Simulation summary

According to r2SCAN+U, Li4UF8 (space group Pnma) has a shear modulus of 32.4 GPa, a Young's modulus of 82.4 GPa, a Poisson ratio of 0.27, a density of 4.93 g/cm³, a hydrostatic bulk modulus of 59.6 GPa and a universal anisotropy index of 0.21.